First-principles data

compound & space group & system & theory & remark & specific surface energy [J m-2] \\
\hline
CaAl2Se2S2 & Cccm & (011) surface & DFT (r2SCAN) & - & 0.20 \\
(100) ordered CdSe0.5Te0.5 surface & P4/nmm, #129 & 6.3 Å film & DFT (r2SCAN) & - & 0.55 \\
(11-21) Mg8Cd2SeS9 surface & P3m1, #156 & - & DFT (r2SCAN) & - & 0.63 \\
(110) FeCo2Pt5Ni2 surface & P2/m, #10 & 6.9 Å film & hybrid DFT (HSE06) & doubtful: it includes the strain energy of another functional's geometry & 1.97 \\
(0001) BiGeSbO6 surface & P312, #149 & - & DFT (r2SCAN) & may be polar & 2.44 \\
Hg2Zn3S4Se & I-4m2 & (100) surface, 7.9 Å film & vdW-DF3-opt1 & doubtful: it includes the strain energy of another functional's geometry & 0.46 \\
(10-11) CaLa2Cu6 surface & P6/mmm, #191 & - & DFT (r2SCAN) & - & 1.06 \\
TiPd & P4/mmm & (110) surface, 21.7 Å film & SCAN+rVV10 & doubtful: it includes the strain energy of another functional's geometry & 2.25 \\
(112) ZnGa2SnP4 surface & I-42m, #121 & - & DFT (r2SCAN) & may be polar & 1.02 \\
KNaEuNbO5 & P4/nmm & (101) surface, ending in half a plane of Na over 2 O & DFT (r2SCAN) & - & 0.64 \\
(110) Pt4AuCu surface & P4/mmm, #123 & 5.9 Å film & PET-OMat-S (machine-learned potential) & - & 1.70 \\
Ca2AuN & Cmcm & (001) surface, ending in Ca2AuN over Ca2AuN & DFT (r2SCAN) & - & 0.67 \\